Simulation summary

Co3Ge2 [Pnma] by r²SCAN -> net magnetic moment per formula unit 0.00 μB